According to r²SCAN+rVV10, CuGaO2 in Pna21 has a volume of the conventional unit cell (16 atoms) of 187.0 Å³.